DFT results

crystal  symmetry  theory  result
orthorhombic Mg$_{3}$Cr$_{2}$O$_{8}$  #20  r²SCAN+U  saturation magnetization 0.16 T
Rb3Ce3NpS8  R-3m  r²SCAN+rVV10  saturation magnetization 0.15 T
rhombohedral YSc$_{3}$Fe$_{8}$  #160  r²SCAN  saturation magnetization 0.89 T; spin polarization at E$_{F}$ -53 %
triclinic CuCoBrCl$_{3}$  #1  r²SCAN+U+rVV10  saturation magnetization 0.31 T
orthorhombic YAm$_{3}$N$_{4}$  #65  r²SCAN  saturation magnetization 1.71 T; spin polarization at E$_{F}$ 100 %
orthorhombic Sc$_{2}$AuGa$_{3}$  #25  r²SCAN  saturation magnetization 0.022 T; spin polarization at E$_{F}$ -8 %
cubic Mn$_{2}$WAl  #225  r²SCAN  saturation magnetization 1.05 T; spin polarization at E$_{F}$ 4 %
trigonal CsRbTcF6  P-31c  r²SCAN  saturation magnetization 0.18 T